Computed values

r²SCAN+U run on Ba₂YNi₃O₇ (Pmmm) finished: nearest-neighbour Ni–O distance = 1.84 angstrom, nearest-neighbour Y–O distance = 2.39 angstrom, nearest-neighbour Ba–O distance = 2.77 angstrom
DFT-r2SCAN run on Ge(SeO₃)₂ (Pa-3) finished: nearest-neighbour Se–O distance = 1.71 angstrom, nearest-neighbour Ge–O distance = 1.89 angstrom
DFT-r2SCAN run on Cs₆Au₅Br (C2/m) finished: nearest-neighbour Cs–Br distance = 3.63 angstrom, nearest-neighbour Cs–Au distance = 3.64 angstrom
DFT-r2SCAN run on ScHfGe₄ (Amm2) finished: NN Ge–Ge separation = 2.54 angstrom, nearest-neighbour Hf–Ge distance = 2.77 angstrom, nearest-neighbour Sc–Ge distance = 2.78 angstrom
r²SCAN+rVV10 run on CaHfSb (P4/nmm) finished: nearest-neighbour Hf–Sb distance = 3.04 angstrom, nearest-neighbour Ca–Sb distance = 3.14 angstrom
DFT-r2SCAN run on HfZrTiIr (Imm2) finished: nearest-neighbour Ti–Ir distance = 2.74 angstrom, nearest-neighbour Hf–Ir distance = 2.82 angstrom, nearest-neighbour Zr–Ti distance = 2.84 angstrom
DFT-r2SCAN run on Sr₂AuGeSi₂ (Fmmm) finished: NN Si–Si separation = 2.35 angstrom, nearest-neighbour Au–Si distance = 2.43 angstrom, nearest-neighbour Ge–Si distance = 2.43 angstrom, nearest-neighbour Sr–Ge distance = 3.32 angstrom
DFT-r2SCAN run on AgGa₂Al (R3m) finished: nearest-neighbour Ga–Al distance = 2.74 angstrom, nearest-neighbour Ag–Ga distance = 2.79 angstrom
DFT-r2SCAN run on Sc₂ZrNiCu₂Ga₃ (Amm2) finished: nearest-neighbour Ni–Ga distance = 2.48 angstrom, nearest-neighbour Cu–Ga distance = 2.58 angstrom, nearest-neighbour Sc–Cu distance = 2.73 angstrom, nearest-neighbour Zr–Cu distance = 2.74 angstrom
r²SCAN+rVV10 run on Rb₂NaZnAs₂ (Ibam) finished: nearest-neighbour Zn–As distance = 2.56 angstrom, nearest-neighbour Na–As distance = 2.93 angstrom, nearest-neighbour Rb–As distance = 3.42 angstrom
r²SCAN+rVV10 run on La₅P₄S (Immm) finished: nearest-neighbour La–P distance = 2.95 angstrom, nearest-neighbour La–S distance = 3.00 angstrom
DFT-r2SCAN run on MnCu₂Zn (Fm-3m) finished: nearest-neighbour Cu–Zn distance = 2.55 angstrom, nearest-neighbour Mn–Cu distance = 2.55 angstrom
r²SCAN+rVV10 run on PtTeCl₂ (P-1) finished: nearest-neighbour Pt–Cl distance = 2.43 angstrom, nearest-neighbour Te–Cl distance = 2.50 angstrom
DFT-r2SCAN run on Li₃Cu₃Ta₂S₈ (I222) finished: nearest-neighbour Ta–S distance = 2.29 angstrom, nearest-neighbour Cu–S distance = 2.31 angstrom, nearest-neighbour Li–S distance = 2.48 angstrom
DFT-r2SCAN run on Ag₅AuF₄ (Cm) finished: nearest-neighbour Ag–F distance = 2.28 angstrom, nearest-neighbour Au–F distance = 2.34 angstrom
DFT-r2SCAN run on Cr₄SbSe₈ (R-3m) finished: nearest-neighbour Cr–Se distance = 2.53 angstrom, nearest-neighbour Sb–Se distance = 2.80 angstrom
DFT-r2SCAN run on BaLa₂PtO₅ (P4/mbm) finished: nearest-neighbour Pt–O distance = 2.01 angstrom, nearest-neighbour La–O distance = 2.34 angstrom, nearest-neighbour Ba–O distance = 2.97 angstrom
DFT-r2SCAN run on Sr₂Bi₂Ti₂OF₂ (I4/mmm) finished: nearest-neighbour Ti–O distance = 2.07 angstrom, nearest-neighbour Sr–F distance = 2.49 angstrom, nearest-neighbour Bi–Ti distance = 2.95 angstrom
DFT-r2SCAN run on Zr₂Cu₃Ga₄ (Cmce) finished: nearest-neighbour Cu–Ga distance = 2.42 angstrom, nearest-neighbour Zr–Cu distance = 2.90 angstrom
DFT-r2SCAN run on Ca3Al5 (P63/mmc) finished: NN Al–Al separation = 2.71 angstrom, nearest-neighbour Ca–Al distance = 3.10 angstrom
DFT-r2SCAN run on Ag₅Au₆Ga (Cmmm) finished: nearest-neighbour Au–Ga distance = 2.85 angstrom, nearest-neighbour Ag–Au distance = 2.86 angstrom, NN Ag–Ag separation = 2.89 angstrom
DFT-r2SCAN run on Co4RhPd (F-43m) finished: NN Co–Co separation = 2.34 angstrom, nearest-neighbour Co–Pd distance = 2.75 angstrom, nearest-neighbour Co–Rh distance = 2.75 angstrom
DFT-r2SCAN run on RbCoZnH₆ (P312) finished: nearest-neighbour Co–H distance = 1.54 angstrom, nearest-neighbour Zn–H distance = 1.84 angstrom, nearest-neighbour Rb–H distance = 2.65 angstrom
DFT-r2SCAN run on YCoSn₂ (P-1) finished: nearest-neighbour Co–Sn distance = 2.46 angstrom, nearest-neighbour Y–Sn distance = 3.16 angstrom
r²SCAN+rVV10 run on C₅H₅Br₂N (Pca2₁) finished: nearest-neighbour H–N distance = 1.06 angstrom, nearest-neighbour C–H distance = 1.08 angstrom, nearest-neighbour C–N distance = 1.34 angstrom, nearest-neighbour C–Br distance = 1.88 angstrom, nearest-neighbour H–Br distance = 2.10 angstrom
DFT-r2SCAN run on Mg₅Rh₄Ga₂ (P-1) finished: nearest-neighbour Rh–Ga distance = 2.48 angstrom, nearest-neighbour Mg–Rh distance = 2.62 angstrom
DFT-r2SCAN run on Sc₆RhAs₂ (P-62m) finished: nearest-neighbour Sc–Rh distance = 2.66 angstrom, nearest-neighbour Sc–As distance = 2.82 angstrom
DFT-r2SCAN run on Rb3K2OsO6 (C2/m) finished: nearest-neighbour Os–O distance = 1.90 angstrom, nearest-neighbour K–O distance = 2.69 angstrom, nearest-neighbour Rb–O distance = 2.71 angstrom
r²SCAN+rVV10 run on C12H16MoO7P (P-1) finished: nearest-neighbour H–C distance = 1.08 angstrom, nearest-neighbour C–O distance = 1.17 angstrom, NN C–C separation = 1.42 angstrom, nearest-neighbour P–O distance = 1.60 angstrom, nearest-neighbour Mo–C distance = 1.94 angstrom
DFT-r2SCAN run on CoPt (Cm) finished: nearest-neighbour Co–Pt distance = 2.56 angstrom, NN Co–Co separation = 2.59 angstrom
DFT-r2SCAN run on RbMgCdF6 (C2/m) finished: nearest-neighbour Mg–F distance = 1.92 angstrom, NN F–F separation = 2.03 angstrom, nearest-neighbour Cd–F distance = 2.15 angstrom, nearest-neighbour Rb–F distance = 2.74 angstrom
DFT-r2SCAN run on LaYAgAu (Amm2) finished: nearest-neighbour Ag–Au distance = 3.03 angstrom, nearest-neighbour La–Au distance = 3.12 angstrom, nearest-neighbour Y–Au distance = 3.13 angstrom